Computed values

Formula & Space group & Functional & Remark & Result \\
\hline
tetragonal BTO & - & rigid-ion Morse (force field) & doubtful & conventional cell volume 64.12 Å³; number of atoms in the cell 5; volume per atom 12.82 Å³ \\
monoclinic CeTl₄Se₄ & C2/m, no. 12 & r2SCAN+rVV10 & - & conventional cell volume (Z = 2) 546.1 Å³ \\
orthorhombic CdCu₂SiS₄ & Pmn2₁, no. 31 & DFT-PBEsol & - & conventional cell volume (Z = 2) 298.4 Å³ \\
cubic IrRhSc₂ & Fm3̄m, no. 225 & DFT-r2SCAN & - & conventional cell volume 264.8 Å³; number of formula units Z 4 \\
HfZrTiSe6 & P312 & HSE06+D3(BJ) & - & conventional cell volume (Z = 1) 203.7 Å³ \\
tetragonal lanthanum oxybromide & P4/nmm, no. 129 & DFT-PBEsol & - & conventional cell volume 124.3 Å³; number of atoms in the cell 6 \\
orthorhombic SnHf₂N₄ & Imma, no. 74 & DFT-r2SCAN & - & conventional cell volume 371.3 Å³; number of atoms in the cell 28; volume per atom 13.26 Å³ \\
MnPt5As & P4/mmm & DFT-r2SCAN & - & conventional cell volume (7 atoms) 110.7 Å³; volume per atom 15.81 Å³ \\
orthorhombic ruthenium sesquisilicide & Pbcn, no. 60 & MACE-MPA-0 (a learned potential that was trained on PBE), at its own relaxed structure and not DFT's & - & conventional cell volume (Z = 8) 555.6 Å³ \\
Cu3V2Sb4 & P63/mmc & SevenNet-0 (machine-learned potential) & - & conventional cell volume 339.3 Å³; number of atoms in the cell 18; volume per atom 18.85 Å³ \\
Hf2CN & R-3m & PET-OMat-S (machine-learned potential) & - & conventional cell volume (hexagonal axes) 145.4 Å³; number of atoms in the cell 12 \\
trigonal magnesium silicon nitride & P3m1, no. 156 & DFT-PBEsol & - & conventional cell volume (4 atoms) 43.43 Å³ \\
cubic Nb₂NiN₄ & Fd3̄m, no. 227 & DFT-r2SCAN & - & conventional cell volume (56 atoms) 657.4 Å³ \\
tetragonal CsP₃ & I4/mcm, no. 140 & TM & - & conventional cell volume 570.4 Å³; number of atoms in the cell 16; volume per atom 35.65 Å³ \\
monoclinic chlorine & P2₁/c, no. 14 & r2SCAN+D3(BJ) & - & conventional cell volume 108.3 Å³; number of atoms in the cell 4 \\
orthorhombic Ag₂SrGeSe₄ & Pmn2₁, no. 31 & r2SCAN+rVV10 & - & conventional cell volume (16 atoms) 430.4 Å³ \\
rhombohedral AcKTe₂ & R3̄m, no. 166 & DFT-PBEsol & - & conventional cell volume (hexagonal axes) 480.1 Å³; number of atoms in the cell 12 \\
rhombohedral Sn₈Si₇C & R3m, no. 160 & GFN1-xTB (tight binding) & - & conventional cell volume (hexagonal axes, Z = 3) 1207 Å³ \\
Ag2Cu2TiSe4 & I-42m & r2SCAN+SOC & - & conventional cell volume 403.5 Å³; number of formula units Z 2 \\
triclinic MoAl₂O₆ & P1, no. 1 & DFT-r2SCAN & - & conventional cell volume (Z = 1) 128.7 Å³ \\
rhombohedral Ni₄As₃Te₂ & R3m, no. 160 & DFT-r2SCAN & - & conventional cell volume (hexagonal axes, 27 atoms) 478.4 Å³; volume per atom 17.72 Å³ \\
As2TeSe2 & R-3m & HSE06+D3 & - & conventional cell volume (hexagonal axes, 15 atoms) 344.2 Å³; volume per atom 22.95 Å³ \\
BaPt4Cu & P-6m2 & DFT-r2SCAN & - & conventional cell volume (Z = 1) 112.7 Å³ \\
LiPS3 & C2/m & PET-OMat-S (machine-learned potential) & - & conventional cell volume (20 atoms) 436.4 Å³ \\
SrLi2GeS2Se2 & C2 & MS0 & - & conventional cell volume (Z = 2) 364.7 Å³ \\
tetragonal Zn₂CuPd₃ & P4/mmm, no. 123 & DFT-HSE06 & - & conventional cell volume 83.37 Å³; number of atoms in the cell 6; volume per atom 13.89 Å³ \\
CoGe15Te8Se8 & P1 & DFT-r2SCAN & - & conventional cell volume 827.5 Å³; number of atoms in the cell 32 \\
tetragonal In₂Zn₅S₈ & I4̄m2, no. 119 & DFT-r2SCAN & - & conventional cell volume (30 atoms) 648.4 Å³ \\
rhombohedral Al₂NP & R3m, no. 160 & DFT-PBE & - & conventional cell volume (hexagonal axes, Z = 3) 183.7 Å³ \\
In5BN6 & Pmm2 & DFT-PBE & - & conventional cell volume (Z = 1) 170.0 Å³ \\
SrCa3Cu2 & P4mm & DFT-r2SCAN & - & conventional cell volume 180.4 Å³; number of formula units Z 1; volume per atom 30.07 Å³ \\
PuSnAsO & R-3m & r2SCAN+rVV10 & - & conventional cell volume (hexagonal axes) 530.4 Å³; number of atoms in the cell 24; volume per atom 22.10 Å³ \\